First-principles data

hexagonal Ga2NiZr6 (No. 189), at 6 GPa; HSE12s; lowest optical phonon at the zone centre (negative if imaginary) 115.0 cm⁻¹
hexagonal dinickel germanide (No. 194); DFT-LDA; lowest optical phonon at the zone centre (negative if imaginary) 99.20 cm⁻¹
Sr2HfO4 (Pbam); HSE06 hybrid DFT; lowest optical phonon at the zone centre (negative if imaginary) 62.15 cm⁻¹
orthorhombic MgSn2Te4Zn (No. 25); PET-OMAD-S (machine-learned potential); lowest optical phonon at the zone centre (negative if imaginary) 25.70 cm⁻¹
monoclinic AsCd2P3Si2 (No. 5), on the lattice of Cd2Ge2AsP3; r2SCAN meta-GGA; lowest optical phonon at the zone centre (negative if imaginary) 67.02 cm⁻¹
trigonal Al5As5GaSb (No. 156), -4.5% biaxial strain in the (0001) plane; r2SCAN meta-GGA; lowest optical phonon at the zone centre (negative if imaginary) 38.80 cm⁻¹
Sn3Ge7Si6 (R3m); MACE-MPA-0 (machine-learned potential); lowest optical phonon at the zone centre (negative if imaginary) 29.96 cm⁻¹
RbLiZn3O4 (Cm); SevenNet-l3i5+D3(BJ) (machine-learned potential); lowest optical phonon at the zone centre (negative if imaginary) 91.48 cm⁻¹
tetragonal CdMg2Se5Zn2 (No. 119); SevenNet-0 (machine-learned potential); lowest optical phonon at the zone centre (negative if imaginary) 34.38 cm⁻¹
rhombohedral Cl6CuSn (No. 148); DFT (PBEsol); lowest optical phonon at the zone centre (negative if imaginary) 77.40 cm⁻¹
rhombohedral AlN7Sc5Y (No. 160), -2% uniaxial strain along [1-100]; DFT (PBEsol); lowest optical phonon at the zone centre (negative if imaginary) 86.50 cm⁻¹
trigonal Ag2Hg2LaMg (No. 164); HISS; lowest optical phonon at the zone centre (negative if imaginary) 33.81 cm⁻¹